Computed values

r2SCAN predicts that BaMnAgAs2 (I-4m2) has a quadrupole coupling size (As) of 35.9 MHz and a highest NQR line (As) of 18.3 MHz. r2SCAN+U gives Li2NiCr(PO4)2 (P2_1/m, #11) a quadrupole coupling size (Cr) of 33.4 MHz and a highest NQR line (Cr) of 16.7 MHz. r2SCAN+U predicts that the cesium chromium molybdenum fluoride CsCrMoF6 (C2/c, #15) has a quadrupole coupling size (Cr) of 25.8 MHz, a highest NQR line (Cr) of 13.0 MHz, a field gradient Vzz (Mo) of 3.91 ×10²¹ V/m², a field gradient's asymmetry (Mo) of 0.30, a quadrupole coupling size (Mo) of 2.08 MHz and a highest NQR line (Mo) of 0.613 MHz. r2SCAN gives La2NiIn (P4/mmm) a quadrupole coupling size (Ni) of 0.401 MHz, a highest NQR line (Ni) of 0.200 MHz, a field gradient Vzz (In) of -11.4 ×10²¹ V/m², a field gradient's asymmetry (In) of 0.00, a quadrupole coupling size (In) of 212 MHz and a highest NQR line (In) of 35.3 MHz.